At the r2SCAN level, orthorhombic TaZnAl4 (Pmmm) shows a mean ε2 over 800–2500 nm (interband only, no Drude term) of 34.

At the r2SCAN level, tetragonal HfTa2Pd9 (I4/mmm) shows a mean ε2 over 800–2500 nm (interband only, no Drude term) of 14.

At the r2SCAN level, cubic Ni4AuSe8 (F-43m) shows a mean ε2 over 800–2500 nm (interband only, no Drude term) of 30.

At the r2SCAN level, orthorhombic Pd6Ag5Al (Cmmm) shows a mean ε2 over 800–2500 nm (interband only, no Drude term) of 28.